## rhombohedral FeCu2Au in R-3m
optPBE-vdW results
conventional cell volume (hexagonal axes): 168.8 Å³
number of formula units Z: 3

## BaMg3CdTe5 in P213
r2SCAN+rVV10 results
unit-cell volume (40 atoms): 1395 Å³

## tetragonal Cs2PbSnBr6 in P4/mmm
PET-OMat-S (machine-learned potential) results
volume of the unit cell: 422.7 Å³
number of formula units Z: 1
volume per atom: 42.27 Å³

## orthorhombic GaB2N3 in Cmcm
r2SCAN+rVV10 results
unit-cell volume: 235.0 Å³
number of formula units Z: 4

## orthorhombic LaSi in Cmcm
r2SCAN+D3(BJ) results
unit cell volume (Z = 8): 404.7 Å³

## rhombohedral Ga4AlInN6 in R3
hybrid DFT (HSE06) results
unit cell volume (hexagonal axes, Z = 3): 425.1 Å³
volume per atom: 11.81 Å³

## Ti2Fe3Al in R-3m
DFT (PBEsol) results
volume of the conventional unit cell (hexagonal axes): 230.9 Å³
number of formula units Z: 3

## tetragonal Sc2Pt11AuIn2 in I4/mmm
PET-OMAD-S (machine-learned potential) results
cell volume V: 505.6 Å³
number of formula units Z: 2

## rock-salt CsBr
DFT (r2SCAN) results
cell volume (Z = 4): 391.9 Å³
volume per atom: 48.98 Å³

## orthorhombic SrMgZn2Ga in Imm2
DFT (r2SCAN) results
unit-cell volume: 218.8 Å³
number of atoms in the cell: 10

## MgHfYAg in P4mm
PET-MAD-S 1.6 (machine-learned potential) results
unit-cell volume: 91.72 Å³
number of atoms in the cell: 4
volume per atom: 22.93 Å³

## Zr2CN in R-3m
DFT (r2SCAN) results
unit cell volume (hexagonal axes, Z = 3): 151.0 Å³

## rhombohedral La3Pt2 in R-3
DFT (r2SCAN) results
conventional cell volume (hexagonal axes): 1258 Å³
number of formula units Z: 9
volume per atom: 27.95 Å³

## hexagonal HfFeP in P-62m
DFT (r2SCAN) results
unit cell volume: 126.1 Å³
number of atoms in the cell: 9

## orthorhombic KTlPb in Imma
DFT (r2SCAN) results
unit-cell volume (Z = 4): 413.5 Å³

## monoclinic ScOF in P21/c
r2SCAN+rVV10 results
unit-cell volume (12 atoms): 136.1 Å³

## triclinic NaCuHgSnSSe3 in P1
HISS+SOC results
conventional cell volume (8 atoms): 209.3 Å³

## monoclinic NaPa3O8 in C2/m
r2SCAN+rVV10 results
unit cell volume: 312.0 Å³
number of atoms in the cell: 24
volume per atom: 13.00 Å³

## hexagonal WMoSe2S2 in P-6m2
r2SCAN+rVV10 results
conventional cell volume: 115.9 Å³
number of formula units Z: 1
volume per atom: 19.32 Å³

## cubic Mn12Ge2SnSi in Fm-3
DFT (r2SCAN) results
unit cell volume: 975.1 Å³
number of formula units Z: 4
volume per atom: 15.24 Å³

## monoclinic Ba2GaGe in P21/m
DFT (r2SCAN) results
unit cell volume: 275.0 Å³
number of formula units Z: 2

## monoclinic Y5GeSe5 in C2/m
r2SCAN+rVV10 results
unit cell volume: 572.7 Å³
number of atoms in the cell: 22
volume per atom: 26.03 Å³

## hexagonal MgSi12C12 in P-6m2
DFT (r2SCAN) results
unit cell volume: 263.8 Å³
number of formula units Z: 1

## tetragonal Sr3V2Re2O12 in P4/mmm
r2SCAN+U results
volume of the conventional unit cell (19 atoms): 229.3 Å³

## monoclinic Al2B6P2Sb5As in Cm
DFT (r2SCAN) results
cell volume (32 atoms): 586.4 Å³

## CaHe2ZrF6 in Fm-3m
PET-MAD-S 1.6+D3(BJ) (machine-learned potential) results
volume of the unit cell (40 atoms): 629.3 Å³

## hexagonal BaCuSi in P-6m2
DFT (PBEsol) results
unit cell volume: 72.33 Å³
number of atoms in the cell: 3

## orthorhombic LaTaN2O in Pmc21
DFT (PBEsol) results
unit-cell volume (Z = 2): 130.8 Å³

## Co3Al in Cmcm
DFT (r2SCAN) results
unit cell volume: 182.1 Å³
number of formula units Z: 4

## monoclinic Li3Ba2NbN4 in C2/c
r2SCAN+rVV10 results
unit cell volume: 607.2 Å³
number of atoms in the cell: 40
volume per atom: 15.18 Å³

## monoclinic Zr4Zn2In in Cc
DFT (r2SCAN) results
conventional cell volume: 576.2 Å³
number of formula units Z: 4

## demicheleite-(Br) (BiSBr) in Pnma
PBE+D3(BJ) results
unit-cell volume (12 atoms): 321.6 Å³
volume per atom: 26.80 Å³